| crystal | space group | functional | result |
|---|---|---|---|
| Si$_{2}$GeSn | R3m, #160 | GGA-PBE | cell volume V (hexagonal axes) 299.0 Å³; number of formula units Z 3; volume per atom 24.92 Å³ |
| CdMoN$_{2}$ | P6$_{3}$/mmc, #194 | AM05 | unit-cell volume (8 atoms) 89.41 Å³ |
| PdSnS | P2$_{1}$3, #198 | r²SCAN | unit cell volume (12 atoms) 235.6 Å³ |
| BaSc$_{2}$O$_{4}$ | Fd$\bar{3}$m, #227 | GGA-PBEsol | cell volume 826.6 Å³; number of formula units Z 8; volume per atom 14.76 Å³ |
| Cd$_{3}$PCl$_{3}$ | Pm, #6 | HSE | volume of the unit cell 221.3 Å³; number of atoms in the cell 7; volume per atom 31.62 Å³ |
| Ti$_{6}$Sc$_{2}$N | P$\bar{3}$m1, #164 | GGA-PBEsol | unit-cell volume 149.8 Å³; number of formula units Z 1 |
| sulvanite Cu3NbS4 | P-43m | PBE+D3 | unit-cell volume (Z = 1) 158.7 Å³ |
| Mn$_{2}$Co$_{5}$ | R$\bar{3}$m, #166 | r²SCAN | cell volume (hexagonal axes, Z = 3) 244.9 Å³ |